Calculated properties

- ZnMnCr₂F₈ in #12, absolute temperature 300 K: r2SCAN+U lattice thermal conductivity within one 100 nm grain (a) 3.2 W/(m K), lattice thermal conductivity within one 100 nm grain (b) 3.9 W/(m K), lattice thermal conductivity within one 100 nm grain (c) 3.7 W/(m K)
- RuAs₃ in #2: r2SCAN meta-GGA mean Bader charge (Ru) 0.07 e, mean Bader charge (As) -0.02 e
- KSmP₂S₆ in #4: r2SCAN meta-GGA (remark: signs depend on the cell's orientation) piezoelectric strain coefficient (d14) -3.4 pC/N, piezoelectric strain coefficient (d16) 4.9 pC/N, piezoelectric strain coefficient (d21) 3.2 pC/N, piezoelectric strain coefficient (d22) -1.2 pC/N, piezoelectric strain coefficient (d23) 2.8 pC/N, piezoelectric strain coefficient (d25) -9.4 pC/N
- C₅H₄N₄O in #15: r2SCAN+rVV10 shifted to the HSE06 gap onset of direct absorption at 1 per μm 4.27 eV, calculated onset above band gap 0.35 eV, onset of direct absorption at 10 per μm 4.30 eV, direct absorption at 589 nm 0.00 per μm, efficiency of an ideal solar cell 0.5 μm thick by direct absorption 0.0 %
- C₁₃H₂₁NO₂ in #2: r2SCAN+rVV10 mean electron effective mass 3.60 m_e
- Fr₃VOF₅ in #107: r2SCAN+U mean electron effective mass 5.80 m_e
- AgIn2PSe2 in I-4m2, Sn on In's site, in the growth that favours it most: r2SCAN+rVV10 with HSE06 band edges formation energy with Fermi level in mid gap 0.55 eV
- RbZn₂InCl₆ in #15: r2SCAN+rVV10 mean Bader charge (Rb) 0.87 e, mean Bader charge (Zn) 1.17 e, mean Bader charge (In) 0.76 e, mean Bader charge (Cl) -0.66 e
- MgZnO₂ in #166: r2SCAN meta-GGA isochoric specific heat at 298 K 0.651 J/(g K)
- CdGaSbTe in Pmn21, light: lamp, lifetime: 1, gap: HSE06, bands: semilocal: a photovoltaic cell's simulation (drift-diffusion, with HSE06's gap and AMSET on r2SCAN's bands) cell efficiency under the lamp 0.789 %, open-circuit voltage under the lamp 0.06 V, short-circuit current per watt under the lamp 443 mA/W, fill factor under the lamp 32 %
- LuNiO₃ in #74: r2SCAN+U states at the Fermi level 0.10 per eV per atom
- CuMnCr₄S₈ in #216: r2SCAN meta-GGA rms displacement along one axis at 0 K (Cu) 0.047 Å, rms displacement along one axis at 0 K (Mn) 0.045 Å, rms displacement along one axis at 0 K (Cr) 0.043 Å, rms displacement along one axis at 0 K (S) 0.048 Å
- MgO(100) [Fm-3m]/CuAlO₂(10-10) [P6₃/mmc] interface: r2SCAN+rVV10 work of separation 0.75 J/m², shortest distance across 2.19 Å, interface dipole -0.20 eV
- Ga₃BNSb₃ in #8: GGA-PBEsol (remark: without LO-TO splitting) highest zone-center phonon frequency 923 cm-1
- GaSnF₄ in #12, electron carriers: HSE06+SOC highest power factor over relaxation time (with a coefficient of at least 100 microvolt per K, 300 K) 10 ×10¹⁰ W/(m K² s)
- RbCdBr₃ in #62, electron carriers: r2SCAN+SOC highest power factor over relaxation time (300 K) 2.4 ×10¹⁰ W/(m K² s), highest power factor over relaxation time (600 K) 6.5 ×10¹⁰ W/(m K² s), highest power factor over relaxation time (900 K) 11 ×10¹⁰ W/(m K² s)